Calculated properties

Within r2SCAN+SOC, Hg₃CdSe₂Te₂ (space group R3m, no. 160) is found to have a volume of the conventional unit cell (hexagonal axes, 24 atoms) of 769.8 Å³.

Within PBE+D3(BJ), W₂Se₃Te (space group P3m1, no. 156) is found to have a conventional cell volume of 124.9 Å³ and a number of formula units Z of 1.

Within DFT-r2SCAN, CaCoSi₂ (space group P2₁/m, no. 11) is found to have a unit cell volume of 131.2 Å³ and a number of atoms in the cell of 8.

Within rev-vdW-DF2, Bi2PTe3Br3 (space group P31m) is found to have a conventional cell volume of 295.3 Å³, a number of formula units Z of 1 and a volume per atom of 32.81 Å³.

LuInSe₂ (space group Cm, no. 8) was studied in DFT-HSE06, where its conventional cell volume equals 223.8 Å³ and its number of formula units Z equals 2.

Within EAM (force field), beta-nickel monoaluminide is found to have a unit-cell volume of 22.71 Å³ and a number of atoms in the cell of 2.

Within vdW-DF2, CdZnTe₂ (space group R3m, no. 160) is found to have a unit cell volume (hexagonal axes) of 882.1 Å³, a number of formula units Z of 6 and a volume per atom of 36.76 Å³.

hafnium pentatelluride (space group Cm, no. 8) was studied in DFT (LDA), where its conventional cell volume (12 atoms) equals 358.2 Å³ and its volume per atom equals 29.85 Å³.

HfMn₃Rh₃Pd (space group R3m, no. 160) was studied in DFT-r2SCAN, where its volume of the unit cell (hexagonal axes) equals 362.4 Å³ and its number of atoms in the cell equals 24.

PbVO₄ (space group I4₁/amd, no. 141) was studied in PET-OMat-S (machine-learned potential), where its volume of the unit cell equals 353.5 Å³, its number of atoms in the cell equals 24 and its volume per atom equals 14.73 Å³.

Within DFT-PBEsol, PbCd₄Se₅ (space group I4/mmm, no. 139) is found to have a volume of the conventional unit cell of 471.8 Å³ and a number of formula units Z of 2.

YGa₂AlN₄ (space group Pmm2, no. 25) was studied in MS-PBEl, where its cell volume V equals 101.9 Å³ and its number of formula units Z equals 1.

Mg3ZnO4 (space group P4/mmm) was studied in SevenNet-l3i5 (machine-learned potential), where its volume of the unit cell (8 atoms) equals 78.34 Å³.

Within DFT-r2SCAN, Cu4CdZnGe2O8 (space group Pbcm) is found to have a unit cell volume of 748.8 Å³ and a number of formula units Z of 4.

Within DFT-PBEsol, Y3PdNiCuSi3 (space group P-6) is found to have a conventional cell volume of 154.9 Å³ and a number of formula units Z of 1.

LaBi (space group Fm-3m) was studied in r2SCAN+D4, where its conventional cell volume (Z = 4) equals 292.8 Å³.

Within PBE+SOC, rock salt mercuric telluride is found to have a unit cell volume of 221.2 Å³, a number of formula units Z of 4 and a volume per atom of 27.66 Å³.

AgHgSF (space group Pmma, no. 51) was studied in DFT-r2SCAN, where its cell volume equals 162.0 Å³, its number of formula units Z equals 2 and its volume per atom equals 20.25 Å³.

LaNdZr2O7 (space group Imma) was studied in DFT-r2SCAN, where its cell volume equals 623.0 Å³, its number of atoms in the cell equals 44 and its volume per atom equals 14.16 Å³.

Within DFT-r2SCAN, Ni₈GaAl (space group Amm2, no. 38) is found to have a volume of the conventional unit cell (20 atoms) of 218.2 Å³ and a volume per atom of 10.91 Å³.

NiCuIn₃ (space group Imma, no. 74) was studied in DFT-r2SCAN, where its volume of the unit cell equals 734.8 Å³, its number of formula units Z equals 8 and its volume per atom equals 18.37 Å³.

Within optPBE-vdW, CeOsSi3 (space group I4mm) is found to have a volume of the unit cell of 180.4 Å³, a number of atoms in the cell of 10 and a volume per atom of 18.04 Å³.

Within PET-OMat-S (machine-learned potential), Zr2PbO3 (space group P-6m2) is found to have a unit cell volume of 92.85 Å³ and a number of formula units Z of 1.

Within DFT (LDA), MgCdZn2O4 (space group Pm) is found to have a conventional cell volume of 198.9 Å³ and a number of formula units Z of 2.